Calculated properties

HSE predicts that SnZr5 [Cmmm, no. 65] has a unit cell volume (Z = 2) of 272.7 Å³ and a volume per atom of 22.72 Å³.
r2SCAN+D4 gives Ag2S [I41/amd] a unit cell volume (Z = 4) of 241.2 Å³.
r²SCAN gives In6STe2 [C2/m, no. 12] a unit cell volume (Z = 2) of 530.9 Å³ and a volume per atom of 29.49 Å³.
r²SCAN predicts that HfIrLiSn [F-43m, no. 216] has a unit cell volume (16 atoms) of 265.6 Å³ and a volume per atom of 16.60 Å³.
r²SCAN predicts that CuLaN2Zr [P4/mmm, no. 123] has a unit cell volume of 173.7 Å³ and a number of atoms in the cell of 10.
LDA gives HgSSeZn [R3m, no. 160] a unit cell volume (hexagonal axes) of 268.7 Å³ and a number of atoms in the cell of 12.
GGA-PBEsol predicts that CsLaTa2O6 [Fm-3m] has a unit cell volume (40 atoms) of 535.9 Å³.
r²SCAN gives cubic perovskite CsF3Hg [Pm-3m, no. 221] a unit cell volume (5 atoms) of 96.45 Å³.
SevenNet-0 (machine-learned potential) predicts that GaNbO4 [F-43m, no. 216] has a unit cell volume (24 atoms) of 623.8 Å³.
GGA-PBE gives KNaP2Pb [P-4m2, no. 115] a unit cell volume (Z = 1) of 164.6 Å³.
GGA-PBE gives AsCoTe [Pmn2_1, no. 31] a unit cell volume (6 atoms) of 112.3 Å³ and a volume per atom of 18.72 Å³.
GGA-PBEsol predicts that CdNa [Pmmn, no. 59] has a unit cell volume (4 atoms) of 96.34 Å³.